Computed values

r2SCAN meta-GGA gives AgCoTe4 (#10) a unit-cell volume of 155.6 Å³ and a number of atoms in the cell of 6.
r2SCAN meta-GGA predicts that Al2FeZr3Hf3 (#189) has a unit-cell volume (Z = 1) of 179.5 Å³.
SOGGA predicts that Ta3MoC4 (Pmmm) has a unit-cell volume (Z = 1) of 85.66 Å³.
PET-OMAD-S (machine-learned potential) gives Be2Si2Bi3Sb (C2) a unit-cell volume of 416.5 Å³, a number of formula units Z of 2 and a volume per atom of 26.03 Å³.
r²SCAN+U+rVV10 gives SnHfCo2O6 (#7) a unit-cell volume of 219.6 Å³ and a number of formula units Z of 2.
DFT-LDA gives PbCs2Se2O8 (#166) a unit-cell volume (hexagonal axes, 39 atoms) of 656.9 Å³.
r2SCAN meta-GGA predicts that Tb3Ir4Ge13 (Pm-3n) has a unit-cell volume of 726.4 Å³ and a number of atoms in the cell of 40.
PET-OMat-S (machine-learned potential) predicts that AgAlS2 (Aem2) has a unit-cell volume (32 atoms) of 700.8 Å³.